When a (110) surface slab of CrZn4 (approx. thickness: 13 Å, orientation: {210} (parent cubic basis), substitution: Cd for outermost Zn) is calculated with PBEsol+DMFT, the largest lasting magnetic moment of any d shell in the paramagnetic regime is 3.556 μ_B and the largest instantaneous d-shell magnetic moment is 3.738 μ_B.
We ran PBEsol+DMFT on AuNi2Pd9 (space group P4/mmm, no. 123) (at 3 GPa) and found that its largest lasting magnetic moment of any d shell in the paramagnetic regime is 0.824 μ_B and its largest instantaneous d-shell magnetic moment is 1.053 μ_B.
When AsCaMn2N (space group Cmcm, no. 63) is calculated with PBEsol+DMFT, the largest lasting magnetic moment of any d shell in the paramagnetic regime is 4.344 μ_B and the largest instantaneous d-shell magnetic moment is 4.420 μ_B.
When the (1 0 0) surface of AsLaORu (space group P4/nmm, no. 129) (6.1 Å slab) is calculated with PBEsol+DMFT, the largest lasting magnetic moment of any d shell in the paramagnetic regime is 0.320 μ_B, the largest instantaneous d-shell magnetic moment is 1.526 μ_B and the QP mass enhancement is 1.335.
We ran PBEsol+DMFT on MnFe2Si (space group Fm-3m) and found that its largest lasting magnetic moment of any d shell in the paramagnetic regime is 2.671 μ_B and its largest instantaneous d-shell magnetic moment is 3.016 μ_B.
We ran PBEsol+DMFT on Ag4Ni5 (space group I4/mmm, no. 139) and found that its largest lasting magnetic moment of any d shell in the paramagnetic regime is 0.423 μ_B, its largest instantaneous d-shell magnetic moment is 1.019 μ_B and its QP mass enhancement is 2.929.
When BCo2SiY (space group I4mm, no. 107) is calculated with PBEsol+DMFT, the largest lasting magnetic moment of any d shell in the paramagnetic regime is 0.051 μ_B, the largest instantaneous d-shell magnetic moment is 1.400 μ_B and the QP mass enhancement is 1.182.
When CoPd2Pt (space group Pmm2, no. 25) is calculated with PBEsol+DMFT, the largest lasting magnetic moment of any d shell in the paramagnetic regime is 1.727 μ_B, the largest instantaneous d-shell magnetic moment is 1.960 μ_B and the QP mass enhancement is 3.465.
We ran PBEsol+DMFT on NbS5Te3W3 (space group P3m1, no. 156) and found that its largest lasting magnetic moment of any d shell in the paramagnetic regime is 0.306 μ_B and its largest instantaneous d-shell magnetic moment is 1.727 μ_B.
We ran PBEsol+DMFT on NNi3Pt (space group Pm-3m, no. 221) and found that its largest lasting magnetic moment of any d shell in the paramagnetic regime is 0.206 μ_B, its largest instantaneous d-shell magnetic moment is 1.091 μ_B and its QP mass enhancement is 1.539.
When Co7Nb3PtTi (space group R3m, no. 160) is calculated with PBEsol+DMFT, the largest lasting magnetic moment of any d shell in the paramagnetic regime is 0.251 μ_B, the largest instantaneous d-shell magnetic moment is 1.759 μ_B and the QP mass enhancement is 1.376.
We ran PBEsol+DMFT on the (1 1 1) surface of IrMn3 (space group Pm-3m, no. 221) (4.1 Å slab) and found that its largest lasting magnetic moment of any d shell in the paramagnetic regime is 0.775 μ_B, its largest instantaneous d-shell magnetic moment is 2.305 μ_B and its QP mass enhancement is 1.816.
We ran PBEsol+DMFT on Ge4MoV (space group C2/m, no. 12) and found that its largest lasting magnetic moment of any d shell in the paramagnetic regime is 0.295 μ_B, its largest instantaneous d-shell magnetic moment is 1.886 μ_B and its QP mass enhancement is 1.231.
When Sr2RuGa (space group R3m) is calculated with PBEsol+DMFT, the largest lasting magnetic moment of any d shell in the paramagnetic regime is 0.112 μ_B, the largest instantaneous d-shell magnetic moment is 1.378 μ_B and the QP mass enhancement is 1.090.
When Cr2Si2Y (space group I4/mmm, no. 139) (biaxially strained by +2% in the (001) plane) is calculated with PBEsol+DMFT, the largest lasting magnetic moment of any d shell in the paramagnetic regime is 1.753 μ_B, the largest instantaneous d-shell magnetic moment is 2.616 μ_B and the QP mass enhancement is 3.508.
When O substituting for N in TiZrCN (space group R3m) (1 in 7) is calculated with PBEsol+DMFT, the largest lasting magnetic moment of any d shell in the paramagnetic regime is 0.092 μ_B and the largest instantaneous d-shell magnetic moment is 1.481 μ_B.
We ran PBEsol+DMFT on Cd2NiO6Zn3 (space group R3, no. 146) and found that its largest lasting magnetic moment of any d shell in the paramagnetic regime is 1.891 μ_B and its largest instantaneous d-shell magnetic moment is 1.923 μ_B.
We ran PBEsol+DMFT on the V_Nb[0] defect in Co7Nb (space group Fm-3m, no. 225) (32-atom simulation cell) and found that its largest lasting magnetic moment of any d shell in the paramagnetic regime is 0.702 μ_B and its largest instantaneous d-shell magnetic moment is 1.734 μ_B.
When In2Ni3As (space group R-3m) (on the lattice of Mg2Ni3As) is calculated with PBEsol+DMFT, the largest lasting magnetic moment of any d shell in the paramagnetic regime is 0.046 μ_B, the largest instantaneous d-shell magnetic moment is 0.949 μ_B and the QP mass enhancement is 1.220.
We ran PBEsol+DMFT on Au2Ti (space group I4/mmm, no. 139) and found that its largest lasting magnetic moment of any d shell in the paramagnetic regime is 0.415 μ_B, its largest instantaneous d-shell magnetic moment is 1.686 μ_B and its QP mass enhancement is 1.475.
When CrV2NbN4 (space group C2/m) is calculated with PBEsol+DMFT, the largest lasting magnetic moment of any d shell in the paramagnetic regime is 2.133 μ_B and the largest instantaneous d-shell magnetic moment is 2.571 μ_B.
When Co2NiTi (space group P4/mmm, no. 123) is calculated with PBEsol+DMFT, the largest lasting magnetic moment of any d shell in the paramagnetic regime is 0.366 μ_B, the largest instantaneous d-shell magnetic moment is 1.617 μ_B and the QP mass enhancement is 1.636.
We ran PBEsol+DMFT on Co3In3Pd2 (space group P-62m, no. 189) (using the Pd2Au3In3 cell parameters) and found that its largest lasting magnetic moment of any d shell in the paramagnetic regime is 1.684 μ_B and its largest instantaneous d-shell magnetic moment is 1.892 μ_B.
We ran PBEsol+DMFT on CoSiTa4 (space group I422, no. 97) and found that its largest lasting magnetic moment of any d shell in the paramagnetic regime is 0.141 μ_B, its largest instantaneous d-shell magnetic moment is 1.468 μ_B and its QP mass enhancement is 1.067.